Values from experiment

When GdBa2Cu3O6 (tetragonal, P4/mmm, Z = 1, oxygen-deficient) is measured, the volume of the unit cell is 177.5 Å³.